Calculated properties

Task: estimate the DFT (PBEsol) result for Ge3C (P-4m2).
Answer: unit-cell volume 134.9 Å³ and number of formula units Z 2

Q: What does DFT (r2SCAN) give for ZnZr8N4 (I4/m)?
A: The unit cell volume is 421.5 Å³ and the number of formula units Z is 2.

Q: What does AM05 give for MoNbN2 (P-6m2)?
A: The unit cell volume (Z = 1) is 40.74 Å³.

Q: What does MACE-MPA-0 (machine-learned potential) give for In3AlGaN5 (Cm)?
A: The unit cell volume is 277.7 Å³ and the number of formula units Z is 2.

Q: What does hybrid DFT (HSE06) give for barium chromate (BaCrO4) (Cmcm)?
A: The conventional cell volume (24 atoms) is 433.1 Å³ and the volume per atom is 18.05 Å³.

Q: What does DFT (PBEsol) give for Nb2CN (P4/mmm)?
A: The unit cell volume is 43.03 Å³, the number of atoms in the cell is 4 and the volume per atom is 10.76 Å³.

Q: What does DFT (PBE) give for MgIrGa2 (Fm-3m)?
A: The unit cell volume is 246.6 Å³ and the number of formula units Z is 4.

Task: estimate the DFT (LDA) result for TiAlSi (Cmcm).
Answer: unit-cell volume 171.7 Å³ and number of formula units Z 4